DFT results

With r2SCAN meta-GGA, we obtain for Co₂MnIn (Fm3̄m, #225) a density ρ of 8.67 g/cc, an atomisation energy per atom of 3.74 eV/atom and a Fermi-level density of states of 0.41 per eV per atom.
With r2SCAN meta-GGA, we obtain for CsAlO₂ (Fd3̄m, #227) a density ρ of 4.75 g/cc and an energy relative to competing phases of -175 meV/atom.
With DFT (PBE), we obtain for TaIrSi (F4̄3m, #216) a density ρ of 12.66 g/cc, an energy relative to competing phases of 87 meV/atom and an atomisation energy per atom of 7.40 eV/atom.
With DFT (PBE), we obtain for Li8SnAs (R-3m) a density ρ of 2.49 g/cc, an atomisation energy per atom of 2.30 eV/atom and a Fermi-level density of states of 0.31 per eV per atom.
Calculations on pyrite-type OsTe₂ with r2SCAN+rVV10 yield a density ρ of 11.19 g/cc, an energy relative to competing phases of -150 meV/atom, an atomisation energy per atom of 4.68 eV/atom and a Fermi-level density of states of 0.02 per eV per atom.
With r2SCAN meta-GGA, we obtain for Si₇B₆O₂₃ (Ima2, #46) a density ρ of 1.22 g/cc.
With r2SCAN meta-GGA, we obtain for YBiO₂Se (I4mm, #107) a density ρ of 7.54 g/cc, an energy relative to competing phases of 82 meV/atom and an atomisation energy per atom of 5.15 eV/atom.
With r2SCAN meta-GGA, we obtain for KLaW2O8 (I-4) a density ρ of 6.29 g/cc, an energy relative to competing phases of 16 meV/atom and an atomisation energy per atom of 6.38 eV/atom.
With r2SCAN+U, we obtain for Fe₁₃Mo₃O₂₄ (P3̄m1, #164) a density ρ of 5.18 g/cc and an energy relative to competing phases of 57 meV/atom.
With r2SCAN meta-GGA, we obtain for KAgBi₂O₄ (C2, #5) a density ρ of 7.39 g/cc, an energy relative to competing phases of 65 meV/atom and an atomisation energy per atom of 3.58 eV/atom.
Calculations on YbAuAs (P6₃mc, #186) (spin-paired calculation) with r2SCAN meta-GGA yield a density ρ of 11.40 g/cc, an atomisation energy per atom of 3.75 eV/atom and a Fermi-level density of states of 0.12 per eV per atom.
Calculations on TaMnCo₂ (P4/mmm, #123) with r2SCAN meta-GGA yield a density ρ of 11.06 g/cc, an energy relative to competing phases of 45 meV/atom, an atomisation energy per atom of 5.40 eV/atom and a Fermi-level density of states of 0.42 per eV per atom.
With DFT (PBE), we obtain for Ni2B3S3 (R-3) a density ρ of 4.00 g/cc, an energy relative to competing phases of 470 meV/atom, an atomisation energy per atom of 4.59 eV/atom and a Fermi-level density of states of 0.23 per eV per atom.
With r2SCAN meta-GGA, we obtain for Zr2Pt2InSb (P-4m2) a density ρ of 10.34 g/cc and an atomisation energy per atom of 5.72 eV/atom.
With r2SCAN meta-GGA, we obtain for Eu2NiBeSi2 (P-6m2) a density ρ of 5.98 g/cc, an energy relative to competing phases of 101 meV/atom, an atomisation energy per atom of 4.20 eV/atom and a Fermi-level density of states of 0.83 per eV per atom.
With r2SCAN meta-GGA, we obtain for Li2MgPb (F-43m) a density ρ of 5.03 g/cc, an atomisation energy per atom of 2.26 eV/atom and a Fermi-level density of states of 0.084 per eV per atom.
With r2SCAN+rVV10, we obtain for NaTlAl2Te4 (I422) a density ρ of 5.51 g/cc, an energy relative to competing phases of 1 meV/atom and an atomisation energy per atom of 3.30 eV/atom.
Calculations on Hf₃NiPd₂Al₃ (P6̄2m, #189) with r2SCAN meta-GGA yield a density ρ of 9.82 g/cc, an energy relative to competing phases of 4 meV/atom, an atomisation energy per atom of 5.48 eV/atom and a Fermi-level density of states of 0.25 per eV per atom.
With DFT (PBE), we obtain for Na2Pd(SeO4)2 (P-1) a density ρ of 3.50 g/cc, an energy relative to competing phases of -4 meV/atom and an atomisation energy per atom of 3.76 eV/atom.
With r2SCAN+D4, we obtain for NbI₃F₂ (P2₁/m, #11) a density ρ of 4.47 g/cc and an energy relative to competing phases of 67 meV/atom.
Calculations on MoB₃ (R3̄m, #166) with r2SCAN meta-GGA yield a density ρ of 5.83 g/cc, an energy relative to competing phases of 2 meV/atom, an atomisation energy per atom of 6.39 eV/atom and a Fermi-level density of states of 0.11 per eV per atom.
With r2SCAN+rVV10, we obtain for UO₂F₂ (R3̄m, #166) a density ρ of 6.67 g/cc, an energy relative to competing phases of -96 meV/atom and an atomisation energy per atom of 6.16 eV/atom. Measurements on it find a density of 6.37 g/cm³ (computed from X-ray data).
With PBE+U, we obtain for Ag₂FeO₃ (C2/m, #12) a density ρ of 6.53 g/cc and a Fermi-level density of states of 0.09 per eV per atom.
Calculations on HfTaInC (R3m, #160) with r2SCAN meta-GGA yield a density ρ of 12.30 g/cc, an atomisation energy per atom of 6.69 eV/atom and a Fermi-level density of states of 0.248 per eV per atom.
Calculations on Mn₂RuO₆ (P4₂/mnm, #136) with r2SCAN+U yield a density ρ of 5.75 g/cc, an energy relative to competing phases of -8 meV/atom and a Fermi-level density of states of 0.16 per eV per atom.
Calculations on Sr3Ir2O9 (C2) with r2SCAN meta-GGA yield a density ρ of 7.39 g/cc and an atomisation energy per atom of 5.12 eV/atom.
Calculations on Tl₂HgSiTe₄ (C222, #21) with r2SCAN+rVV10 yield a density ρ of 7.33 g/cc, an energy relative to competing phases of 46 meV/atom and an atomisation energy per atom of 2.75 eV/atom. Experimentally, Tl2HgSiTe4 (tetragonal, I-42m) has a density of 7.687 g/cm³ (X-ray density).
With vdW-DF-cx, we obtain for K₂InBr₃ (Cmcm, #63) a density ρ of 3.50 g/cc and an energy relative to competing phases of 15 meV/atom.
Calculations on CoFe₂F₆ (C2/m, #12) with r2SCAN+U yield a density ρ of 4.45 g/cc and an energy relative to competing phases of 52 meV/atom.
Calculations on CoSbS (P2₁3, #198) with r2SCAN+rVV10 yield a density ρ of 7.21 g/cc, an energy relative to competing phases of 18 meV/atom and an atomisation energy per atom of 4.01 eV/atom. In experiments on CoSbS (P213), the density is 7.08 g/cm³ (ullmannite type, high-pressure modification, 298 K, X-ray density).
Calculations on In₂SbAs (P4̄m2, #115) with DFT (PBEsol) yield a density ρ of 5.638 g/cc, an average nearest-neighbor distance ⟨dNN⟩ of 2.703 Å, a mean As–neighbor distance (4 nearest neighbors) of 2.672 Å and a mean Sb–neighbor distance (4 nearest neighbors) of 2.794 Å.
With r2SCAN meta-GGA, we obtain for NaCa₂YPb₂ (P4̄m2, #115) a density ρ of 4.87 g/cc, an energy relative to competing phases of 92 meV/atom and an atomisation energy per atom of 3.03 eV/atom.